GGA-PBEsol predicts that Hf3MnCu3Be2 [P-62m] has a cell volume V of 126.3 Å³, a number of atoms in the cell of 9 and a volume per atom of 14.03 Å³.
r²SCAN predicts that Cu2HgSnS2Te2 [Fmm2] has a cell volume V of 821.1 Å³ and a number of formula units Z of 4.
r²SCAN predicts that Li2CdZrF8 [I-4] has a cell volume V of 271.7 Å³ and a number of atoms in the cell of 24.
GGA-PBEsol predicts that K2WTlF6 [Fm-3m] has a cell volume V (40 atoms) of 792.8 Å³.
r²SCAN-L gives SrScIr4 [F-43m] a cell volume V (24 atoms) of 434.5 Å³.
r²SCAN+rVV10 predicts that KPb2Br5 [I4/mcm] has a cell volume V of 985.6 Å³ and a number of atoms in the cell of 32.
r²SCAN+rVV10 gives Sn2ZnO3 [P2_1/m] a cell volume V (Z = 2) of 207.1 Å³ and a volume per atom of 17.26 Å³.
HISS gives Fr2CuAgS3O [Cm] a cell volume V of 546.8 Å³ and a number of formula units Z of 2.